DFT results

r²SCAN gives HfO<sub>4</sub>Pb<sub>2</sub> (space group Aea2, #41) a volume of the conventional unit cell of 445.2 Å³, a number of formula units Z of 4 and a volume per atom of 15.90 Å³.